Ca2CuZn3 in R-3m by rVV10 => unit cell volume (hexagonal axes) 354.1 Å³, number of formula units Z 3, volume per atom 19.67 Å³
AlB2-type YB2 in P6/mmm, no. 191 by DFT (PBEsol) => unit cell volume (Z = 1) 35.48 Å³
hexagonal Cu1 Eu1 Sb1 in P63/mmc, no. 194 by r²SCAN+rVV10 => unit cell volume (Z = 2) 144.8 Å³
AuInAg in R-3m by DFT (PBEsol) => unit cell volume (hexagonal axes) 386.1 Å³, number of atoms in the cell 18
orthorhombic O8 Si3 Sn1 in Immm, no. 71 by rigid-ion Morse (force field) => unit cell volume 222.0 Å³, number of formula units Z 2
monoclinic C3 P1 Sc6 in P21/m, no. 11 by DFT (r2SCAN) => unit cell volume 312.2 Å³, number of atoms in the cell 20, volume per atom 15.61 Å³
monoclinic S4 Sn1 V1 in P2/m, no. 10 by PBE+D3(BJ) => unit cell volume (Z = 1) 116.9 Å³
Ga4AlP5 in R3m by DFT (PBEsol) => unit cell volume (hexagonal axes) 604.8 Å³, number of formula units Z 3
V4MnMo3 in Im-3m by PET-OMat-S (machine-learned potential) => unit cell volume 222.3 Å³, number of atoms in the cell 16
MgNiSi in P63mc by DFT (r2SCAN) => unit cell volume (Z = 2) 83.28 Å³
monoclinic Bi1 S1 Sb1 Se1 Te1 in Cm, no. 8 by r²SCAN+rVV10 => unit cell volume 580.4 Å³, number of atoms in the cell 20, volume per atom 29.02 Å³
TiCuZn in P63/mmc by TM => unit cell volume 82.18 Å³, number of formula units Z 2
trigonal Cd2 Mg1 S1 Se2 in P3m1, no. 156 by DFT (LDA) => unit cell volume (Z = 1) 121.3 Å³
tetragonal Ga2 Ge5 Ir3 in I4/mmm, no. 139 by DFT (r2SCAN) => unit cell volume 660.4 Å³, number of atoms in the cell 40, volume per atom 16.51 Å³
rhombohedral C1 Gd4 N2 Se1 in R-3m, no. 166 by DFT (r2SCAN) => unit cell volume (hexagonal axes) 434.9 Å³, number of formula units Z 3
rhombohedral Bi1 Sb1 Se1 Te2 in R3m, no. 160 by DFT (LDA) => unit cell volume (hexagonal axes) 445.3 Å³, number of atoms in the cell 15
tetragonal Ag3 Zr2 in I4/mmm, no. 139 by GAM => unit cell volume (Z = 2) 205.1 Å³, volume per atom 20.51 Å³
TiNiSi4 in Amm2 by SevenNet-l3i5 (machine-learned potential) => unit cell volume (12 atoms) 160.5 Å³
orthorhombic Ni1 Se3 Sr1 U1 in Cmcm, no. 63 by DFT (r2SCAN) => unit cell volume 581.8 Å³, number of atoms in the cell 24
RbMn2F6 in R-3m by r²SCAN+U => unit cell volume (hexagonal axes, 54 atoms) 875.9 Å³, volume per atom 16.22 Å³
orthorhombic Hg1 Na2 O2 in Fddd, no. 70 by DFT (r2SCAN) => unit cell volume 637.6 Å³, number of atoms in the cell 40, volume per atom 15.94 Å³
orthorhombic O8 Ti1 V1 W2 in Pmmm, no. 47 by DFT (r2SCAN) (remark: doubtful) => unit cell volume 127.8 Å³, number of formula units Z 1
Ti2Pt2GeSi in Pmn21 by DFT (r2SCAN) => unit cell volume 182.3 Å³, number of formula units Z 2
triclinic As3 C12 F32 N12 Re1 in P1, no. 1 by DFT (r2SCAN) => unit cell volume (60 atoms) 828.0 Å³, volume per atom 13.80 Å³
β-AgI by DFT (r2SCAN) => unit cell volume 142.3 Å³, number of atoms in the cell 4
wurtzite-stannite MgCu2SiS4 by hybrid DFT (HSE06) => unit cell volume (16 atoms) 303.6 Å³, volume per atom 18.97 Å³
orthorhombic Ga2 Ni1 Tb1 in Cmcm, no. 63 by DFT (r2SCAN) => unit cell volume (Z = 4) 274.7 Å³
trigonal ordered ZnS0.5Se0.5 in P3m1, no. 156 by DFT (PBEsol) => unit cell volume (4 atoms) 82.85 Å³, volume per atom 20.71 Å³
monoclinic Cu2 Se4 Ti1 Zn1 in C2, no. 5 by DFT (PBEsol) => unit cell volume (Z = 2) 344.0 Å³, volume per atom 21.50 Å³
hexagonal Co1 Ni3 Si2 in P-6m2, no. 187 by PET-OMat-S (machine-learned potential) => unit cell volume (6 atoms) 65.28 Å³, volume per atom 10.88 Å³
tetragonal Bi4 Hg1 Pb2 Zn1 in I-4, no. 82 by DFT (r2SCAN) => unit cell volume 608.4 Å³, number of formula units Z 2, volume per atom 38.02 Å³
monoclinic Au2 Cl8 Mn1 in C2/c, no. 15 by r²SCAN+U+rVV10 => unit cell volume 1114 Å³, number of atoms in the cell 44, volume per atom 25.32 Å³